Within r2SCAN+rVV10, In2TeSe2 (space group R3m) is found to have a magnetic moment of 0.00 μB per formula unit.
Within DFT (r2SCAN), Ir7Mn2 (space group P-31m) (remark: not the ground state) is found to have a magnetic moment per formula unit of 6.06 μB.